| compound | symmetry | system | functional | remark | result |
|---|---|---|---|---|---|
| TlAgMgSe2 | Cmme | - | HSE | - | calculated direct band gap 1.98 eV; calculated fundamental gap including spin–orbit effects 1.72 eV; calculated smallest same-k valence-to-conduction gap with SOC 1.87 eV |
| AgInGeTe4 | I-4 | Sn_In, in the growth environment that most promotes this defect | r2SCAN+rVV10 with HSE06 band edges | - | formation energy (EF = Eg/2) 0.43 eV |
| BaRh2Sb | R-3m | - | r2SCAN+rVV10 | - | ρ × λ (worst axis) 75.1 ×10⁻¹⁶ Ω m² |
| sinoite (disilicon dinitride oxide) | - | F_O–v_Si | HSE | the host may rearrange around F_O–v_Si(+1); v_Si can rearrange into a lower defect | binding energy for (F_O-v_Si)^{•} formed from F_O^{•} + v_Si^{×} (positive = bound) 3.47 eV |
| NiPdZnGa | F-43m | - | r²SCAN | - | optical reflectivity R at 450 nm 46 %; optical reflectivity R at 550 nm 41 %; optical reflectivity R at 633 nm 54 %; optical reflectivity R at 650 nm 58 % |
| Nb2Ni3Pt3 | R32 | - | r²SCAN | - | niobium 4d density of states at the Fermi energy per eV per niobium atom 0.67; nickel 3d density of states at the Fermi energy per eV per nickel atom 0.69; platinum 5d density of states at the Fermi energy per eV per platinum atom 0.34 |
| ordered Sc0.75In0.25N | Pm-3m | - | r²SCAN | - | lowest zone-centre optic mode frequency (negative when imaginary) 167.2 cm⁻¹; lattice thermal conductivity (κxx + κyy + κzz)/3 at 300 K 20.47 W/(m K); κl,avg (300 K, no isotope scattering) 20.50 W/(m K) |
| Ti3NbC2N2 | P4mm | constrained to the Ti3VC2N2 lattice | HSE | - | electronic DOS in a window of about ±0.2 eV centered on the Fermi energy 0.277 states/eV per atom |
| NaCuUTe3 | Cmcm | - | r2SCAN+rVV10 | - | electron DOS effective mass 2.6 m₀; CB effective density of states at 300 K 1.1e+20 cm⁻³; energy separation to the next conduction band of the same spin 0.13 eV; effective hole mass 2.4 m₀; density of states effective mass of holes 6.0 m₀; effective density of states at the valence band edge at 300 K 3.6e+20 cm⁻³ |
| AlSiTe3 | P-31m | 300 K | r2SCAN+rVV10 | - | a-axis lattice thermal conductivity 6.5 W/(m K); κL,b 6.5 W/(m K); c-axis phonon thermal conductivity kph 1.1 W/(m K) |
| rutile tin(IV) oxide | - | v_Sn | HSE | - | E_ZPL (electron capture, initial charge +1) 1.68 eV; lattice relaxation energy for electron capture by the +1 charge state 1.26 eV; mean phonon energy ħω for electron capture at q = +1 49 meV; lower-bound Huang-Rhys factor for capture of an electron by the defect with charge +1 25.6; classical energy barrier to non-radiative electron capture by the defect in charge state +1 0.03 eV |
| ordered Si0.375Ge0.625O2 | P1 | - | r²SCAN | - | cell length a 7.285 Å; unit-cell parameter b 7.343 Å; lattice constant c 7.409 Å; calculated density 3.869 g/cc; mean nearest-neighbour distance 1.662 Å; distance from silicon to the closest atom in its first coordination shell 1.607 Å |
| Li4PtGaO6 | C2 | - | r²SCAN | - | magnetic moment per atom 0.1 Bohr magnetons per atom |
| R-3m Bi4Te3(10-14)/F-43m CdSe(111)A interface | - | - | r2SCAN+rVV10 | - | separation work 0.453 J/m2; smallest cross-interface atomic separation 2.96 Å; interface dipole -0.143 eV |
| BaMg2Si2(101) surface | I4/mmm | a half-occupied layer of Ba termination above Mg | r²SCAN | - | specific surface energy 0.9 J/m2 |
| BeZnTe2 | - | slab cut parallel to the (010) plane, t_film ≈ 8 Å, surface ∥ parent {11-20}_hex, Se replacing the outermost Te | r²SCAN | - | ionization potential 5.8 eV |
| BaMo2O5(SeO3)2 | Cmc21 | - | r²SCAN | signs depend on the cell's orientation | piezoelectric modulus d15 7.8 pC/N; piezoelectric modulus d24 -10.7 pC/N; piezoelectric modulus d31 -0.1 pC/N; piezoelectric modulus d32 -3.9 pC/N; piezoelectric modulus d33 0.0 pC/N |
| PdPtCu2 | Cmmm | - | r²SCAN | - | absolute value of eQV_zz/h at the copper nucleus 4.41 MHz; Cu NQR frequency ν_NQR (highest line) 2.26 MHz |
| BaSrCo2O6 | P-6m2 | - | r2SCAN+U | - | energy above the ground-state hull 21 meV per atom; calculated density 5.77 g/cc |
| HfBe2 | P6/mmm | (11-22) surface | r²SCAN | - | specific surface energy 2.3 J/m2 |
| K4OBr2 | I4/mmm | +3% strain along [110], no Poisson relaxation | r²SCAN | - | calculated Eg 1.4 eV |
| KGaPaCl6 | P-31c | - | r2SCAN+rVV10 shifted to the HSE06 gap | - | ordinary-ray index of refraction at a wavelength of 589 nm 1.74; refractive index at 589 nm for light polarized along c 1.69 |
| PtZn5 | C2/m | - | r²SCAN | - | spectral width of the hyperbolic regime 0.00 eV; avg. Im ε_inter for λ from 800 to 2500 nm 34 |
| LaNi2Si2N | I4/mmm | - | r²SCAN | - | enthalpy of formation -1.0 eV/atom |